DFT results

We ran DFT (LDA) on Pb1 Se2 Ta1 in P6̄m2 and found that its cell volume (4 atoms) is 92.44 Å³.
When O6 Ta3 Ti1 in P6₃22 is calculated with r2SCAN+U, the cell volume (20 atoms) is 231.0 Å³ and the volume per atom is 11.55 Å³.
When Ga1 In3 P4 in Pm3̄m is calculated with optB88-vdW, the cell volume is 169.0 Å³ and the number of atoms in the cell is 8.
We ran vdW-DF-C09 on CdH2 in Pbcn and found that its cell volume (Z = 4) is 135.3 Å³ and its volume per atom is 11.27 Å³.
We ran SevenNet-l3i5 (machine-learned potential) on Ga1 In1 N2 in P4̄m2 and found that its cell volume is 55.29 Å³, its number of formula units Z is 1 and its volume per atom is 13.82 Å³.
When Ba6 Ge1 O2 Sn1 in Fm3̄m is calculated with DFT (LDA), the cell volume is 1197 Å³, the number of formula units Z is 4 and the volume per atom is 29.92 Å³.
When Hg5 S4 Te1 in P3m1 is calculated with DFT-PBEsol, the cell volume is 541.0 Å³ and the number of atoms in the cell is 20.
We ran r2SCAN+rVV10 on S1 Sc2 Te2 in R3̄m and found that its cell volume (hexagonal axes, Z = 3) is 392.5 Å³ and its volume per atom is 26.17 Å³.
When Mn1 Si1 Sm1 in P4/nmm is calculated with DFT (r2SCAN), the cell volume is 121.6 Å³ and the number of formula units Z is 2.
When Li1 S3 Sb1 Sr1 in P2₁/c is calculated with DFT (r2SCAN), the cell volume (24 atoms) is 593.3 Å³ and the volume per atom is 24.72 Å³.
We ran DFT (r2SCAN) on Cr1 Hf4 N6 Nb1 in Amm2 (remark: doubtful: two programs disagree under PBEsol) and found that its cell volume (24 atoms) is 270.3 Å³.
We ran DFT-PBE on F2 S2 Zn3 in I4̄m2 and found that its cell volume is 490.0 Å³, its number of atoms in the cell is 28 and its volume per atom is 17.50 Å³.
When NbZr3O8 in Pmm2 is calculated with SevenNet-0 (machine-learned potential), the cell volume is 139.0 Å³ and the number of formula units Z is 1.
We ran r2SCAN+rVV10 on zirconium pentatelluride (ZrTe₅) in Cmcm and found that its cell volume is 813.6 Å³ and its number of atoms in the cell is 24.
We ran DFT-PBEsol on Ga1 O6 S1 Sb1 in P312 and found that its cell volume (9 atoms) is 98.18 Å³ and its volume per atom is 10.91 Å³.
We ran DFT (r2SCAN) on Al6 Mg2 N1 in Fm3̄m and found that its cell volume is 564.7 Å³, its number of atoms in the cell is 36 and its volume per atom is 15.69 Å³.